Simulation summary

According to HSE06, BaYGa3O7 (space group Cmm2) has a calculated minimum direct energy gap of 5.04 eV and a calculated band gap including spin-orbit coupling of 5.03 eV.
At the r2SCAN level, KBS<sub>4</sub>O<sub>14</sub> (space group Cc, No. 9) shows a calculated minimum direct energy gap of 6.60 eV.
According to r2SCAN+U+rVV10, LiTlFeCl<sub>5</sub> (space group C2/c, No. 15) has a calculated minimum direct energy gap of 2.00 eV and a calculated band gap including spin-orbit coupling of 1.98 eV.
According to r2SCAN0, K<sub>2</sub>Al<sub>2</sub>Sb<sub>2</sub>O<sub>7</sub> (space group P-3m1, No. 164) has a calculated minimum direct energy gap of 5.79 eV, a density ρ of 3.69 g/cm³ and a formation energy with respect to competing phases of -46 meV/atom.